compound & space group & method & remark & magnetization M [μB per atom] \\
\hline
triclinic VTi$_{15}$O$_{24}$ & P1 & r2SCAN+U & the magnetic order is undecided & 0.00 \\